r2SCAN meta-GGA predicts that ScGaInBN4 (Pm, no. 6) has a unit cell volume (8 atoms) of 92.89 Å³.
r2SCAN meta-GGA predicts that CrNi5Ir2 (Pbam, no. 55) has a unit cell volume of 191.0 Å³ and a number of formula units Z of 2.